First-principles data

r²SCAN gives Ba2Pd4Ga3Ge (No. 115) an energy above the convex hull of 62 meV atom⁻¹, a cohesive energy of 3.98 eV atom⁻¹, a total DOS at the Fermi energy of 0.53 per eV per atom, a band value of the electronic specific heat coefficient of 12.6 mJ/(mol K²) and a calculated density of 7.68 g/cc.

r²SCAN predicts that Y2NbRu5B2 (P4/mbm) has an energy above the convex hull of 0.0 meV atom⁻¹, a cohesive energy of 6.36 eV atom⁻¹, a total DOS at the Fermi energy of 0.56 per eV per atom, a band value of the electronic specific heat coefficient of 13.2 mJ/(mol K²) and a calculated density of 9.18 g/cc.

r²SCAN, harmonic gives magnesium metaborate (MgB2O4) (No. 15) a r2SCAN ratio of the top to the bottom of the first phonon gap (1 if gapless) of 1, a zero-point energy (r2SCAN) of 116.3 meV atom⁻¹ and a vibrational entropy S_vib at 298 K (r2SCAN) of 63.7 J/(mol K).

r²SCAN gives TiFe2Pt8 (No. 12) an energy above the convex hull of 66 meV atom⁻¹, a cohesive energy of 5.88 eV atom⁻¹, a total DOS at the Fermi energy of 0.74 per eV per atom, a band value of the electronic specific heat coefficient of 19.4 mJ/(mol K²), a calculated density of 17.53 g/cc and a formation enthalpy with spin-orbit coupling of -0.459 eV atom⁻¹.

PBEsol+DMFT gives A15 V3Sn (Pm-3n) a Sommerfeld coefficient of 20.896 mJ/(mol K²).

a learned potential, harmonic, on a structure that the potential relaxed and DFT didn't gives Sc3AlC4 (No. 71) a MLIP ratio of the top to the bottom of the first phonon gap (1 if gapless) of 1.04, a MLIP zero-point energy E_ZPE of 78.3 meV atom⁻¹ and a vibrational entropy at 298 K by a learned potential of 114.4 J/(mol K).

PBEsol+DMFT gives Hf2Fe7 (No. 12) (sheared by +3.38% between the [100] and [010] axes) a Sommerfeld coefficient of 158.31 mJ/(mol K²).

PBEsol+DMFT predicts that V2Ni2PtPd (No. 25) has a Sommerfeld coefficient of 17.862 mJ/(mol K²).